First-principles data

intermetallic YMgIn (P6_3/mmc, hexagonal)
functional: r²SCAN
formation energy relative to the convex hull: 37 meV per atom
cohesive energy (E_coh): 3.23 eV per atom
N(EF): 0.54 per eV per atom
bare Sommerfeld coefficient: 3.84 mJ/(mol K²)
crystal density: 5.02 g/cc

intermetallic Ba6Ag5In (Immm, orthorhombic)
functional: r²SCAN
formation energy relative to the convex hull: 43 meV per atom
cohesive energy (E_coh): 2.69 eV per atom
N(EF): 0.85 per eV per atom
bare Sommerfeld coefficient: 24.1 mJ/(mol K²)
crystal density: 5.86 g/cc

Sr2Pd2Au15 (R-3m)
functional: r²SCAN
formation energy relative to the convex hull: 23 meV per atom
cohesive energy (E_coh): 3.64 eV per atom
N(EF): 0.30 per eV per atom
bare Sommerfeld coefficient: 13.3 mJ/(mol K²)
crystal density: 14.9 g/cc
formation energy per atom including spin-orbit coupling: -0.326 eV per atom

MoPd2Au (R-3m)
functional: r²SCAN
formation energy relative to the convex hull: 58 meV per atom
cohesive energy (E_coh): 4.34 eV per atom
N(EF): 1.00 per eV per atom
bare Sommerfeld coefficient: 9.40 mJ/(mol K²)
crystal density: 13.41 g/cc
formation energy per atom including spin-orbit coupling: -0.029 eV per atom

intermetallic Hf2CoAl8 (P4/mmm, tetragonal)
functional: r²SCAN
formation energy relative to the convex hull: 6 meV per atom
cohesive energy (E_coh): 4.63 eV per atom
N(EF): 0.29 per eV per atom
bare Sommerfeld coefficient: 7.6 mJ/(mol K²)
crystal density: 5.92 g/cc
formation energy per atom including spin-orbit coupling: -0.432 eV per atom

NaUI4Cl2 (C2, monoclinic)
functional: r²SCAN+U
molar heat capacity at constant volume at 50 K: 120.8 J/(mol K)
molar heat capacity at constant volume at 100 K: 165.6 J/(mol K)
molar heat capacity at constant volume at 200 K: 188.8 J/(mol K)
molar heat capacity at constant volume at 298 K: 194.4 J/(mol K)
molar heat capacity at constant volume at 600 K: 198.4 J/(mol K)
molar heat capacity at constant volume at 1000 K: 199.2 J/(mol K)

strontium iridium carbide (Sr2IrC) (Immm, orthorhombic)
functional: r²SCAN+rVV10
formation energy relative to the convex hull: 16 meV per atom
cohesive energy (E_coh): 5.02 eV per atom
N(EF): 0.52 per eV per atom
bare Sommerfeld coefficient: 4.88 mJ/(mol K²)
crystal density: 5.38 g/cc
formation energy per atom including spin-orbit coupling: -0.217 eV per atom

ordered MgSiAs0.5P1.5 (C2, monoclinic)
functional: r²SCAN
S_vib at 50 K: 6.4 J/(mol K)
S_vib at 100 K: 24.4 J/(mol K)
S_vib at 200 K: 62.4 J/(mol K)
S_vib at 298 K: 93.2 J/(mol K)
S_vib at 600 K: 156.8 J/(mol K)
S_vib at 1000 K: 206.4 J/(mol K)

intermetallic MnAuZn3 (Cmcm, orthorhombic)
functional: r²SCAN
formation energy relative to the convex hull: 40 meV per atom
cohesive energy (E_coh): 2.37 eV per atom
N(EF): 0.34 per eV per atom
bare Sommerfeld coefficient: 4.05 mJ/(mol K²)
crystal density: 10.01 g/cc
formation energy per atom including spin-orbit coupling: -0.165 eV per atom

intermetallic V5MoAl2 (P-4m2, tetragonal)
functional: r²SCAN
formation energy relative to the convex hull: 75 meV per atom
cohesive energy (E_coh): 4.72 eV per atom
N(EF): 0.90 per eV per atom
bare Sommerfeld coefficient: 16.96 mJ/(mol K²)
crystal density: 6.02 g/cc

lanthanum chromium carbide (LaCrC2) (Amm2, orthorhombic), at 4 GPa
functional: PBEsol+DMFT
γ: 16.692 mJ/(mol K²)

ordered Hf0.5Ti0.5N (R-3m, rhombohedral)
functional: PBEsol+DMFT
γ: 2.178 mJ/(mol K²)

intermetallic MoRh8 (I4/mmm, tetragonal), -3% biaxial strain in the (001) plane, other dimensions held
functional: PBEsol+DMFT
γ: 25.857 mJ/(mol K²)

thallium manganese osmium oxide (Tl2MnOsO6) (Fm-3m, cubic)
functional: r²SCAN+U
formation energy relative to the convex hull: 81 meV per atom
N(EF): 0.05 per eV per atom
bare Sommerfeld coefficient: 1.2 mJ/(mol K²)
crystal density: 9.34 g/cc
formation energy per atom including spin-orbit coupling: -1.220 eV per atom

Zr6C3N2 (C2/m)
functional: r²SCAN
S_vib at 50 K: 7 J/(mol K)
S_vib at 100 K: 40 J/(mol K)
S_vib at 200 K: 126 J/(mol K)
S_vib at 298 K: 204 J/(mol K)
S_vib at 600 K: 371 J/(mol K)
S_vib at 1000 K: 505 J/(mol K)

zirconium titanium germanide (ZrTiGe) (P-62m, hexagonal)
functional: PBEsol+DMFT
γ: 4.764 mJ/(mol K²)